Simulation summary

orthorhombic BaAuBi₂ (Cmcm, orthorhombic) by r²SCAN+rVV10 => CIE 1976 lightness 72, a* (CIELAB colour) 2, b* (CIELAB color) 2, metric chroma C*ab 3
orthorhombic InGeGaSe₃ (Fmm2, orthorhombic) by HISS => density of electronic states g(E) within roughly 0.4 eV on either side of the Fermi level 0.253 states/eV per atom
monoclinic AuSiAs (C2, monoclinic), free carriers (electrons) by HSE06 with spin–orbit coupling => Seebeck coefficient (1e+18 cm⁻³ doping, 900 K) -254 uV/K, Seebeck coefficient (1e+19 cm⁻³ doping, 900 K) -465 uV/K, Seebeck coefficient (1e+20 cm⁻³ doping, 900 K) -284 uV/K, Seebeck coefficient (1e+21 cm⁻³ doping, 900 K) -117 uV/K
Ag2BeSiSe4 (I-4) by DD-r²SCANH with spin-orbit coupling => calculated VBM–CBM gap 2.7 eV
hexagonal BaCaNi₄Si₂ (P6̄m2, hexagonal) by DFT (r2SCAN) => interband ε2 at 3 eV 7.1, interband ε2 at 5 eV 4.7
Co2VGa (Fm-3m) by DFT (r2SCAN) => μ0M 0.50 T, spin polarization at the Fermi level 100 %; vs experimental value: saturation moment per atom = 0.487 μB (L2_1)
orthorhombic Be₅Si₂N₆ (Pmma, orthorhombic) by r²SCAN, from the elastic constants => longitudinal elastic wave velocity of the polycrystalline aggregate 12.81 km s⁻¹, polycrystalline shear wave velocity vs 8.02 km s⁻¹, elastic Debye temperature 1327 K
orthorhombic Ba₂OSe (Pmn2₁, orthorhombic), Se monovacancy by r²SCAN+rVV10 with HSE06 band edges (remark: further charges may be stable) => (+2/+1) charge transition level above the VBM 1.47 eV, (+2/+1) charge transition level below the CBM 1.43 eV, (+1/0) charge transition level above the VBM 2.59 eV, (+1/0) charge transition level below the CBM 0.31 eV
monoclinic Ca₃Ag₃Al(001) surface (C2/m, monoclinic), CaAg-terminated, with Ca beneath by DFT (r2SCAN) => specific surface energy 0.7 J/m²
orthorhombic cesium tetrafluoroaurate (Immm, orthorhombic), free carriers (electrons) by r²SCAN with spin–orbit coupling => Seebeck coefficient (1e+18 cm⁻³ doping, 600 K) -771 uV/K, Seebeck coefficient (1e+19 cm⁻³ doping, 600 K) -572 uV/K, Seebeck coefficient (1e+20 cm⁻³ doping, 600 K) -374 uV/K, Seebeck coefficient (1e+21 cm⁻³ doping, 600 K) -171 uV/K
alpha-NaFeO2-type potassium bismuth sulfide by r²SCAN with spin–orbit coupling (remark: The undoped crystal's own electrons and holes change the coefficient by 10 μV/K or more up to 10¹⁸ per cm³ at 900 K, and the second set's often at heavier doping and lower temperature too. Those values hang on the gap, and on giving electrons and holes the same relaxation time. r2SCAN usually makes a gap too narrow. HSE06 gives these bands a gap of 1.54 eV) => intrinsic a-axis conductivity normalised by the relaxation time τ at 900 K 0.017 ×10¹⁸ per Ω m s, σc/τ (undoped, 900 K) 0.00098 ×10¹⁸ per Ω m s
Pd(111)/KCl(001) (rock salt type) by r²SCAN+rVV10 => equilibrium interfacial distance d0 2.72 Å
Y₀.₆₅Sc₀.₃₅VO₄ (I4₁/a, tetragonal), disordered solid solution by hybrid DFT (HSE06) => calculated energy gap including spin-orbit interaction 4.19 eV, calculated Eg bowing factor 0.29 eV
argyrodite Ag₈SiSe₆ (Pmn2₁, orthorhombic) by DFT (r2SCAN) => average Bader volume of Ag 20.2 Å^3, average Bader volume of Si 8.3 Å^3, average Bader volume of Se 27.0 Å^3
tetragonal CeNiAs₂ (I4/mmm, tetragonal) by hybrid DFT (HSE06) => calculated VBM–CBM gap 0.0 eV
orthorhombic CsRbPtS₂ (Imm2, orthorhombic) by r²SCAN+rVV10 => volume per atom 27 A^3/atom
Fe2Pt5Ga (Pbam) by DFT (r2SCAN) => average Bader volume of Fe 9.7 Å^3, average Bader volume of Pt 17.3 Å^3, average Bader volume of Ga 10.2 Å^3
tetragonal potassium hexachlororhenate (P4/mnc, tetragonal) by r²SCAN+rVV10 => energy above hull (E_hull) 0.0 meV/atom, cohesive energy 3.60 eV/atom, calculated density 3.44 g cm⁻³, formation energy with SOC -1.627 eV/atom; vs experimental value: K2ReCl6 (Fm-3m): density = 3.34 g/cm³ (298 K), formation enthalpy = -1333 kJ/mol
triclinic Ag₂BiS₃ (P1̄, triclinic) by DFT (r2SCAN) => plasma energy 2.43 eV, rms Fermi velocity ⟨v_F²⟩^(1/2) 3.45 ×10⁵ m/s, λ × ρ0 30.9 ×10⁻¹⁶ Ω m², minimum unscreened plasma frequency 1.48 eV, Drude plasma energy (maximum over directions) 3.41 eV, resistivity × MFP along the best axis 16.8 ×10⁻¹⁶ Ω m²
orthorhombic CaBr₂·H₂O (Pnma, orthorhombic) by r²SCAN+rVV10 => m*h,a 1.0 m_0, mh* along b 3.0 m_0, hole eff. mass (c direction) 5.6 m_0
orthorhombic U₃B₂C₄ (Immm, orthorhombic) by DFT (r2SCAN) => mean net atomic charge of U from Bader analysis 1.95 e, mean net atomic charge of B from Bader analysis 0.90 e, mean net atomic charge of C from Bader analysis -1.91 e
tetragonal Zr₅Ru₃ (P4/mmm, tetragonal), -2.25% uniaxial strain along [110] by hybrid DFT (HSE06) => density of electronic states g(E) within roughly 0.2 eV on either side of the Fermi level 0.518 states/eV per atom, ΔE vs. the undeformed cell 5.286 meV/atom, σ (uniaxial, tension positive) -4.161 GPa
rhombohedral Ag₆PtF₁₂(0001) surface (R3̄, rhombohedral), terminated by 3 F, with 3 F and 3 Ag beneath by DFT (r2SCAN) => workfunction 6.4 eV
trigonal Ba₃Fe₂InO₉ (P3̄m1, trigonal) by r²SCAN+U => volume per atom 13 A^3/atom
La2PtAg (P21/m) by DFT (r2SCAN) => volume per atom 27 A^3/atom
rhombohedral KCo₂MnCl₈ (R3̄, rhombohedral) by DFT (r2SCAN) => mean Co spin magnetic moment including the spin polarization it induces 3.24 Bohr magnetons, mean Mn spin magnetic moment including the spin polarization it induces 4.48 Bohr magnetons
hexagonal tantalum(0001) surface (P6₃/mmc, hexagonal), 5.0 Å film by r²SCAN+D3(BJ)+SOC => workfunction 3.4 eV; vs experimental value: Ta (body-centered cubic, Im-3m): work function = 4.12 eV (thermionic)
Ga3Al2N4P (R3m) by DFT-PBEsol => lowest zone-center optical phonon frequency (negative if imaginary) 63.78 cm-1
rhombohedral PbCdSSe (R3m, rhombohedral) by DFT (r2SCAN) (remark: without LO-TO splitting) => highest Γ-point phonon frequency 207 cm-1
stannite Cu2MnSnSe4 (I-42m) by DFT (r2SCAN) => electron effective mass for density of states calculations 0.082 m_0, effective density of states for electrons at T = 300 K 5.9e+17 cm^-3, energy distance to the next-lowest conduction band with the same spin orientation 1.22 eV, effective hole mass 1.0 m_0, density of states effective mass of holes 1.6 m_0, VB effective density of states at 300 K 5.3e+19 cm^-3
TiTaW6 (P4/mmm) by DFT (r2SCAN) => EFG tensor eigenvalue Vzz for Ti 0.16 ×10²¹ V/m², titanium electric field gradient (EFG) asymmetry parameter 0.00, Ti NQCC (absolute value) 0.978 MHz, position of the highest-frequency peak in the titanium NQR spectrum 0.210 MHz, EFG tensor eigenvalue Vzz for Ta -1.11 ×10²¹ V/m², tantalum electric field gradient (EFG) asymmetry parameter 0.00
monoclinic barium disilicate (C2/c, monoclinic) by hybrid DFT (HSE06) => electronic dielectric constant 2.55, refraction index 1.60, n_max − n_min 0.025, reflectance in the transparent region below the gap 0.053, αe 9.93 Å³ per formula unit; vs experimental value: BaSi2O5 (amorphous): refractive index = 1.61 (at 589 nm, glass)